{"compound": "orthorhombic ordered Zr1.75Ti0.25Si", "space_group": "Amm2", "method": "PBEsol+DMFT", "Sommerfeld constant [mJ/(mol K²)]": 3.318}